In experiments on TiAl2 (I41/amd), the density is 3.512 g/cm³ (X-ray density). At the DFT (PBEsol) level, orthorhombic TiAl<sub>2</sub> in Cmcm shows a crystal density of 3.562 g/cm³, an average nearest-neighbor distance ⟨d<sub>NN</sub>⟩ of 2.722 Å, an a-axis length of 3.936 Å, a unit-cell parameter b of 12.84 Å, a c of 3.758 Å and a mean first-shell distance at the Al site of 2.809 Å.

At the rev-vdW-DF2 level, monoclinic Hg<sub>3</sub>O in C2/c shows a crystal density of 10.37 g/cm³ and an E<sub>compound</sub> − E<sub>competing</sub> phases of 55 meV atom⁻¹.

At the r²SCAN+U+rVV10 level, rhombohedral MnPt<sub>3</sub>O<sub>7</sub> in R-3 shows a crystal density of 9.09 g/cm³ and an E<sub>compound</sub> − E<sub>competing</sub> phases of 172 meV atom⁻¹.

At the r²SCAN+rVV10 level, rhombohedral CdMnTe<sub>2</sub> in R3m shows a crystal density of 5.36 g/cm³, an E<sub>compound</sub> − E<sub>competing</sub> phases of 15 meV atom⁻¹ and an energy of cohesion of 2.97 eV per atom.